1. Ti3Ta4Nb4 (C2/m): r2SCAN cell volume V 390.9 Å³, number of atoms in the cell 22
2. Nb4TiSe8Te2 (P3m1, No. 156): r²SCAN+rVV10 cell volume V (15 atoms) 346.4 Å³, volume per atom 23.09 Å³
3. Sr2IrBiO6 (P-1, No. 2): r2SCAN (remark: not the ground state; doubtful) cell volume V (10 atoms) 143.3 Å³
4. Li (Im-3m): PBEsol cell volume V (2 atoms) 40.50 Å³
5. Co2AgCu (Pmma): r2SCAN cell volume V 101.5 Å³, number of formula units Z 2
6. Sr4SnP (P4/mmm, No. 123): PBEsol cell volume V (6 atoms) 214.6 Å³
7. Ba2PdCuP2 (P-6m2, No. 187): vdW-DF-cx cell volume V 139.3 Å³, number of formula units Z 1
8. RbGdHgS3 (Cmcm, No. 63): r²SCAN+rVV10 cell volume V 645.6 Å³, number of formula units Z 4
9. ScGe2SbSe5 (P3m1, No. 156): LDA cell volume V 209.3 Å³, number of formula units Z 1
10. Ni7V16O48 (P-1, No. 2): r²SCAN+U cell volume V (71 atoms) 783.8 Å³
11. Hf5Pd3 (P4/mmm): PBEsol cell volume V 148.8 Å³, number of atoms in the cell 8, volume per atom 18.60 Å³
12. Fe5CoPt4 (Cmmm, No. 65): EAM (force field) cell volume V (Z = 2) 249.1 Å³
13. LaRuP (P4/nmm, No. 129): PBEsol cell volume V 125.0 Å³, number of formula units Z 2
14. CsIn4Cl5 (I4/m, No. 87): vdW-DF3-opt2 cell volume V 675.4 Å³, number of formula units Z 2
15. MnCo2Pd3Ni9 (Cm): PBEsol cell volume V (30 atoms) 345.2 Å³
16. TiPdSi (P-62m, No. 189): mBEEF cell volume V 130.7 Å³, number of atoms in the cell 9, volume per atom 14.52 Å³
17. YZrN2 (P4/mmm, No. 123): MACE-MPA-0 (machine-learned potential) cell volume V (Z = 1) 53.34 Å³
18. ZrAl2 (P6/mmm): PBEsol cell volume V (Z = 1) 53.02 Å³
19. Nb3Pd (P4/mmm, No. 123): r2SCAN cell volume V 68.63 Å³, number of formula units Z 1
20. TaMo6 (R-3m): r2SCAN cell volume V (hexagonal axes) 334.3 Å³, number of atoms in the cell 21, volume per atom 15.92 Å³
21. Cs2MnSe2 (Ibam): PBEsol cell volume V (Z = 4) 707.9 Å³, volume per atom 35.40 Å³
22. Sc4InSiN2 (P-6m2, No. 187): r2SCAN cell volume V 128.6 Å³, number of atoms in the cell 8
23. Pb3SnTe4 (Pm-3m): r²SCAN+rVV10 cell volume V (8 atoms) 268.9 Å³
24. SrMg2PtGe (I4mm): PET-OMat-S (machine-learned potential) cell volume V 230.0 Å³, number of atoms in the cell 10
25. chalcopyrite silver indium selenide: r2SCAN cell volume V (Z = 4) 449.3 Å³, volume per atom 28.08 Å³
26. Ge5Si (P3m1, No. 156): PET-OMat-S (machine-learned potential) cell volume V (6 atoms) 139.4 Å³
27. Pb2NH (P-3m1, No. 164): PBEsol cell volume V (4 atoms) 67.49 Å³
28. Sr3Pt7Al2 (R-3m, No. 166): r2SCAN cell volume V (hexagonal axes, Z = 3) 691.9 Å³
29. Na2UPuN4 (P2/m): r2SCAN cell volume V (Z = 1) 119.0 Å³
30. ordered Ga0.5Al0.5P (P3m1, No. 156): LDA cell volume V 238.3 Å³, number of atoms in the cell 12
31. ZrSeS (P3m1, No. 156): vdW-DF-cx cell volume V 70.08 Å³, number of formula units Z 1, volume per atom 23.36 Å³
32. nickel niobate (Pbcn, No. 60): RPBE cell volume V 423.0 Å³, number of formula units Z 4